DFT results

Task: estimate the r²SCAN+rVV10 result for Cs2HgZn2Br6 (space group P-1).
Answer: field gradient Vzz (Cs) -3.15 ×10²¹ V/m², field gradient's asymmetry (Cs) 0.22, quadrupole coupling size (Cs) 0.261 MHz, highest NQR line (Cs) 0.056 MHz, field gradient Vzz (Zn) -5.16 ×10²¹ V/m² and field gradient's asymmetry (Zn) 0.82

Task: estimate the r²SCAN result for NaYMgWO6 (space group P21).
Answer: field gradient Vzz (Mg) 0.23 ×10²¹ V/m², field gradient's asymmetry (Mg) 0.82, quadrupole coupling size (Mg) 1.12 MHz, highest NQR line (Mg) 0.305 MHz, field gradient Vzz (W) 6.75 ×10²¹ V/m² and field gradient's asymmetry (W) 0.65

Q: What does r²SCAN give for K2Y(CO3)(PO4) (space group P21/m)?
A: The field gradient Vzz (K) is -1.27 ×10²¹ V/m², the field gradient's asymmetry (K) is 0.22, the quadrupole coupling size (K) is 1.86 MHz, the highest NQR line (K) is 0.936 MHz, the field gradient Vzz (Y) is 3.55 ×10²¹ V/m² and the field gradient's asymmetry (Y) is 0.33.

Task: estimate the r²SCAN+rVV10 result for BaSrMgAsP (space group Cmc21).
Answer: field gradient Vzz (Ba) 10.8 ×10²¹ V/m², field gradient's asymmetry (Ba) 0.63, quadrupole coupling size (Ba) 61.4 MHz, highest NQR line (Ba) 32.7 MHz, field gradient Vzz (Sr) 4.34 ×10²¹ V/m² and field gradient's asymmetry (Sr) 0.32

Task: estimate the r²SCAN result for lanthanum oxide hydroxide (space group P21/m).
Answer: field gradient Vzz (La) -2.48 ×10²¹ V/m², field gradient's asymmetry (La) 0.25, quadrupole coupling size (La) 12.4 MHz, highest NQR line (La) 2.64 MHz, field gradient Vzz (H) 4.57 ×10²¹ V/m² and field gradient's asymmetry (H) 0.00

Q: What does r²SCAN+rVV10 give for C13H19ClO4 (space group P21)?
A: The field gradient Vzz (Cl) is 34.5 ×10²¹ V/m², the field gradient's asymmetry (Cl) is 0.03, the quadrupole coupling size (Cl) is 68.2 MHz and the highest NQR line (Cl) is 34.1 MHz.

Q: What does r²SCAN give for V3Rh (space group Immm)?
A: The field gradient Vzz (Rh) is 9.32 ×10²¹ V/m² and the field gradient's asymmetry (Rh) is 0.24.

Task: estimate the r²SCAN result for Ca2Au3Ge (space group Pmm2).
Answer: field gradient Vzz (Ge) 12.4 ×10²¹ V/m², field gradient's asymmetry (Ge) 0.26, quadrupole coupling size (Ge) 58.6 MHz and highest NQR line (Ge) 9.70 MHz

Q: What does r²SCAN+U give for Sr2CePuO6 (space group P21/c)?
A: The field gradient Vzz (Sr) is -5.79 ×10²¹ V/m², the field gradient's asymmetry (Sr) is 0.44, the quadrupole coupling size (Sr) is 42.7 MHz and the highest NQR line (Sr) is 7.01 MHz.

Q: What does r²SCAN+rVV10 give for Sn(NH2)2F2 (space group C2/m)?
A: The field gradient Vzz (F) is 9.71 ×10²¹ V/m² and the field gradient's asymmetry (F) is 0.05.

Q: What does r²SCAN give for Mg2AgGa5 (space group I4/mmm)?
A: The field gradient Vzz (Mg) is -1.01 ×10²¹ V/m², the field gradient's asymmetry (Mg) is 0.00, the quadrupole coupling size (Mg) is 4.87 MHz, the highest NQR line (Mg) is 1.46 MHz, the field gradient Vzz (Ag) is -1.82 ×10²¹ V/m² and the field gradient's asymmetry (Ag) is 0.00.

Task: estimate the r²SCAN result for layered perovskite distrontium ruthenate.
Answer: field gradient Vzz (Sr) -3.44 ×10²¹ V/m², field gradient's asymmetry (Sr) 0.00, quadrupole coupling size (Sr) 25.4 MHz, highest NQR line (Sr) 4.23 MHz, field gradient Vzz (Ru) -2.90 ×10²¹ V/m² and field gradient's asymmetry (Ru) 0.00